According to PET-OMAD-S (machine-learned potential), β-cristobalite SiO2 in I-42d has an entropy at 298.15 K of 43.41 J/(mol K). Measurements on SiO2 (cristobalite) find a standard entropy of 42.68 J/(mol K) (298 K). At the PET-OMAD-S (machine-learned potential) level, Au2In in I4/mmm shows an entropy at 298.15 K of 155.58 J/(mol K). At the PBEsol level, Zr2S in P63/mmc shows an entropy at 298.15 K of 88.86 J/(mol K). At the PET-OMAD-S (machine-learned potential) level, CdAlPSe in R3m shows an entropy at 298.15 K of 126.12 J/(mol K). According to PET-OMAD-S (machine-learned potential), BaAl2S4 in I422 has an entropy at 298.15 K of 205.52 J/(mol K). According to r2SCAN, TaRh in P4/mmm has an entropy at 298.15 K of 76.28 J/(mol K). According to PBEsol, SrSO4 in I4_1/amd has an entropy at 298.15 K of 115.92 J/(mol K). As measured, SrSO4 (celestite, Pnma) has a standard entropy of 121.75 J/(mol K) (298.15 K).